| formula | space group | system | method | lowest optical phonon frequency at Γ (imaginary shown as negative) [cm⁻¹] |
|---|---|---|---|---|
| ordered Hf$_{1.5}$Ti$_{0.5}$Rh | P4mm, #99 | -2.25% equibiaxial strain in (001), other strain components zero | r²SCAN | 71.24 |
| ZnLaGe$_{2}$Si | I4mm, #107 | - | GGA-PBEsol | 73.55 |
| Zr3Pd | Pm-3n | - | PET-OMat-S (machine-learned potential) | 73.58 |
| Ga4AlP4Sb | Imm2 | - | HSE | 69.74 |